Co1 O6 Pb2 Te1 (P21/c, No. 14)
functional: r2SCAN+U
unit cell volume: 258.6 Å³
number of formula units Z: 2

YSc3AlN5 (R3m)
functional: PET-MAD-S 1.6 (machine-learned potential)
unit cell volume (hexagonal axes): 339.1 Å³
number of atoms in the cell: 30

Ta3NbGe2Se2 (C2)
functional: WC
unit cell volume: 280.5 Å³
number of atoms in the cell: 16

C2 Ga1 Mo3 (P63/mmc, No. 194)
functional: r²SCAN
unit cell volume (24 atoms): 289.9 Å³

Zr4S5Te3 (P3m1)
functional: r2SCAN+D3(BJ)
unit cell volume (12 atoms): 310.0 Å³

B2 MgY (Pm-3m)
functional: PET-OMat-S (machine-learned potential)
unit cell volume: 54.76 Å³
number of atoms in the cell: 2

α-samarium metal (R-3m, No. 166)
functional: PBEsol
unit cell volume (hexagonal axes, 9 atoms): 286.6 Å³

niobium(IV) fluoride (NbF4) (Immm, No. 71)
functional: r2SCAN+rVV10
unit cell volume: 267.6 Å³
number of atoms in the cell: 20